First-principles data

We ran r2SCAN on Na2In2S3Te (C2) and found that its volume of the unit cell is 460.3 Å³ and its number of atoms in the cell is 16.
We ran r²SCAN+rVV10 on Tl2Hg5Te8 (I-4m2) and found that its unit cell volume (30 atoms) is 1058 Å³.
When Rh (rhodium metal) (Fm-3m) is calculated with r2SCAN, the unit cell volume (4 atoms) is 55.03 Å³.
We ran PBEsol on Pt4Sb (I4/m) and found that its unit-cell volume (Z = 2) is 161.7 Å³ and its volume per atom is 16.17 Å³.
When GaTaO4 (I41/amd) is calculated with PET-OMAD-S (machine-learned potential), the unit cell volume (24 atoms) is 264.4 Å³.
We ran r²SCAN+rVV10 on TlCr3S5 (C2/m) and found that its volume of the conventional unit cell is 677.9 Å³ and its number of formula units Z is 4.
When Be2SnGeBi2As2 (C2) is calculated with HISS, the cell volume is 392.6 Å³, the number of formula units Z is 2 and the volume per atom is 24.54 Å³.
We ran r2SCAN on Hf3SnO2 (C2/m) and found that its unit cell volume (24 atoms) is 380.0 Å³.